First-principles data

Ga4Sb3P (P-43m, #215) | LAK | cell volume V 223.6 Å³ | number of formula units Z 1
In4Se3 (Pnnm, #58) | r2SCAN+rVV10 | unit-cell volume 775.6 Å³ | number of formula units Z 4
Ti4PbC3 (P6_3/mmc, #194) | r2SCAN+rVV10 | volume of the unit cell (16 atoms) 202.9 Å³
GaAl2BSb4 (Pm, #6) | PET-OMAD-S (machine-learned potential) | unit-cell volume (Z = 1) 205.9 Å³
Ge2IrO6 (P2_1/c, #14) | r2SCAN | unit cell volume (72 atoms) 703.4 Å³
BaAl4Se7 (Pc, #7) | r2SCAN+D4 | unit-cell volume 631.2 Å³ | number of formula units Z 2
LiNaPb2Br4Cl2 (P1) | PBEsol | volume of the conventional unit cell 292.3 Å³ | number of formula units Z 1
TiPt4Al (F-43m) | r2SCAN | unit-cell volume (Z = 4) 396.0 Å³
In3Ge (Fm-3m, #225) | PBE | cell volume V (Z = 4) 416.3 Å³
Lu3O (P6_3/mcm, #193) | PBEsol | unit-cell volume (Z = 2) 165.8 Å³ | volume per atom 20.73 Å³
NbW (Cmmm, #65) | WC | volume of the conventional unit cell 66.28 Å³ | number of atoms in the cell 4
CoTh2Br2 (C2/m, #12) | r2SCAN+rVV10 | conventional cell volume (Z = 2) 285.1 Å³ | volume per atom 28.51 Å³
rocksalt HfN | PBE | volume of the unit cell (8 atoms) 93.23 Å³ | volume per atom 11.65 Å³
SnIrO4 (Cmmm, #65) | r2SCAN | unit cell volume 137.6 Å³ | number of atoms in the cell 12
Ni6GeSi2 (P-62m, #189) | LDA | conventional cell volume (9 atoms) 96.14 Å³
LaAg2Ga2 (I4/mmm, #139) | r2SCAN | unit cell volume (Z = 2) 210.6 Å³ | volume per atom 21.06 Å³